Computed values

Compound & Space group & Functional & Result \\
\hline
orthorhombic MoZn9 & Cmmm & r2SCAN & unit cell volume 281.4 Å³; number of atoms in the cell 20 \\
FePtRhGe & F-43m & MS-PBEl & unit cell volume 222.2 Å³; number of atoms in the cell 16 \\
Pt6SiGe & I-42m & PET-OMat-S (machine-learned potential) & unit cell volume (16 atoms) 245.4 Å³ \\
monoclinic Be13BCl5F24 & Cm & r2SCAN & unit cell volume 1237 Å³; number of atoms in the cell 86; volume per atom 14.38 Å³ \\
monoclinic VSiF7 & P2_1/m & r2SCAN+U+rVV10 & unit cell volume (Z = 2) 216.7 Å³ \\
tetragonal VGeS4 & I4_1md & r2SCAN & unit cell volume (24 atoms) 456.0 Å³ \\
orthorhombic K2Zr2O5 & Pnna & r2SCAN & unit cell volume (36 atoms) 551.9 Å³ \\
monoclinic Zn2HfO4 & Cc & r2SCAN & unit cell volume (140 atoms) 1645 Å³; volume per atom 11.75 Å³ \\
rhombohedral LaY4 & R-3m & r2SCAN & unit cell volume (hexagonal axes, Z = 3) 508.8 Å³; volume per atom 33.92 Å³ \\
LaInO3 & Pm-3m & PET-MAD-S 1.6 (machine-learned potential) & unit cell volume 69.93 Å³; number of atoms in the cell 5 \\
Ga2Te5 & C2/m & PBEsol & unit cell volume 409.3 Å³; number of formula units Z 2 \\
tetragonal ordered Sn0.5Si0.5O2 & I4_1md & rigid-ion Morse (force field) & unit cell volume (24 atoms) 245.0 Å³; volume per atom 10.21 Å³ \\
tetragonal HfHg & P4/mmm & r2SCAN & unit cell volume (Z = 1) 41.16 Å³ \\
rhombohedral Hf2Ti2C3N & R-3m & PET-OMAD-S (machine-learned potential) & unit cell volume (hexagonal axes) 261.9 Å³; number of formula units Z 3; volume per atom 10.91 Å³ \\
hexagonal ZrNb2N3 & P-6m2 & GAM & unit cell volume (12 atoms) 134.5 Å³; volume per atom 11.20 Å³ \\
AlSF & P21/m & rev-vdW-DF2 & unit cell volume (6 atoms) 113.9 Å³ \\
CdBe2SeS2 & Cc & r2SCAN & unit cell volume 441.4 Å³; number of formula units Z 4 \\
orthorhombic InSe & Pnnm & PET-OMAD-S+D3(BJ) (machine-learned potential) & unit cell volume 189.1 Å³; number of atoms in the cell 8 \\
Fe4CuPd2Ni & P4/mmm & PBEsol & unit cell volume 97.22 Å³; number of atoms in the cell 8 \\
Pb2ZrSnO6 & P4mm & r2SCAN & unit cell volume (Z = 1) 141.9 Å³ \\
monoclinic MnZnCl2 & C2/m & r2SCAN & unit cell volume (8 atoms) 214.9 Å³ \\
orthorhombic HgIn4Ge4Si5As6 & Pmn2_1 & r2SCAN & unit cell volume 991.2 Å³; number of atoms in the cell 40 \\
ZrTiNbN3 & P3m1 & PBEsol & unit cell volume 63.13 Å³; number of formula units Z 1; volume per atom 10.52 Å³ \\
ScTaFe4 & P-3m1 & PBE & unit cell volume 163.2 Å³; number of atoms in the cell 12 \\